DFT results

We ran HSE on BiIn2Ni3 in #187 (remark: without LO-TO splitting) and found that its maximum zone-center phonon frequency (no LO-TO splitting) is 233 1/cm.
We ran HSE on BiLaO6Sc2 in #146 (remark: without LO-TO splitting) and found that its maximum zone-center phonon frequency (no LO-TO splitting) is 684 1/cm.
When FeMnNi4Pt4 in #99 is calculated with PET-OMat-S (machine-learned potential) (remark: not the ground state; without LO-TO splitting), the maximum zone-center phonon frequency (no LO-TO splitting) is 272 1/cm.
When ordered In0.5Al0.5P in #115 is calculated with PET-OMAD-S (machine-learned potential) (remark: without LO-TO splitting), the maximum zone-center phonon frequency (no LO-TO splitting) is 422 1/cm.
We ran r²SCAN on H2SSr2 in #139 (lattice fixed to that of Ba2SH2) (remark: without LO-TO splitting) and found that its maximum zone-center phonon frequency (no LO-TO splitting) is 864 1/cm.
We ran r²SCAN on CrCu5 in Cmmm (remark: not the ground state; without LO-TO splitting) and found that its maximum zone-center phonon frequency (no LO-TO splitting) is 265 1/cm.
When Hf2AlN MAX phase in P63/mmc is calculated with r²SCAN (remark: without LO-TO splitting), the maximum zone-center phonon frequency (no LO-TO splitting) is 534 1/cm.
We ran HSE on AlRhF6 in R-3 (remark: without LO-TO splitting) and found that its maximum zone-center phonon frequency (no LO-TO splitting) is 677 1/cm.
We ran PET-OMat-S (machine-learned potential) on As2BaCu2Sr in #164 (remark: without LO-TO splitting) and found that its maximum zone-center phonon frequency (no LO-TO splitting) is 177 1/cm.
We ran r²SCAN on Ag2GeSnSr in #44 (remark: without LO-TO splitting) and found that its maximum zone-center phonon frequency (no LO-TO splitting) is 208 1/cm.
We ran r²SCAN on ordered In0.4Al0.6As in #119 (pressure: 2 GPa) (remark: without LO-TO splitting) and found that its maximum zone-center phonon frequency (no LO-TO splitting) is 385 1/cm.
We ran GGA-PBEsol on O12Sc6W in #148 (sheared by +1.8% between the [1-100] and [0001] axes) (remark: without LO-TO splitting) and found that its maximum zone-center phonon frequency (no LO-TO splitting) is 824 1/cm.
We ran PET-OMat-S (machine-learned potential) on C2Sn2Ta3Ti in #156 (remark: without LO-TO splitting) and found that its maximum zone-center phonon frequency (no LO-TO splitting) is 643 1/cm.
When AsCsKLi4P in #25 is calculated with PET-MAD-S 1.6+D3(BJ) (machine-learned potential) (remark: without LO-TO splitting), the maximum zone-center phonon frequency (no LO-TO splitting) is 480 1/cm.
When Ba4BiBrTe2 in #139 (lattice fixed to that of Sr4BiTe2Br) is calculated with r²SCAN (remark: without LO-TO splitting), the maximum zone-center phonon frequency (no LO-TO splitting) is 143 1/cm.
We ran MACE-MPA-0 (machine-learned potential) on MgPb3SSeTe2 in #6 (remark: without LO-TO splitting) and found that its maximum zone-center phonon frequency (no LO-TO splitting) is 263 1/cm.
We ran r²SCAN on Hf2NbBi in P4/mmm (on the lattice of Hf2NbSb) (remark: without LO-TO splitting) and found that its maximum zone-center phonon frequency (no LO-TO splitting) is 213 1/cm.
When brownmillerite In2O5Sr2 is calculated with r²SCAN (remark: without LO-TO splitting), the maximum zone-center phonon frequency (no LO-TO splitting) is 687 1/cm.
When NNi3Sn in #221 (under biaxial strain of +3% in the (111) plane, other dimensions fixed) is calculated with GGA-PBEsol (remark: without LO-TO splitting), the maximum zone-center phonon frequency (no LO-TO splitting) is 428 1/cm.
When Pt3CuAl2 in P3m1 is calculated with HSE (remark: without LO-TO splitting), the maximum zone-center phonon frequency (no LO-TO splitting) is 399 1/cm.
We ran GGA-PBEsol on barium germanate in #148 (biaxially strained by +1% in the (11-20) plane) (remark: without LO-TO splitting) and found that its maximum zone-center phonon frequency (no LO-TO splitting) is 663 1/cm.
We ran GGA-PBEsol on SrAl2O4 in P21/m (remark: without LO-TO splitting) and found that its maximum zone-center phonon frequency (no LO-TO splitting) is 687 1/cm.
When Cu2HgSe2Te2Zr in #42 (biaxially strained by -1% in the (100) plane) is calculated with r²SCAN (remark: without LO-TO splitting), the maximum zone-center phonon frequency (no LO-TO splitting) is 261 1/cm.
When C5H9N2NaO6 in P-1 is calculated with r²SCAN+rVV10 (remark: without LO-TO splitting), the maximum zone-center phonon frequency (no LO-TO splitting) is 3629 1/cm.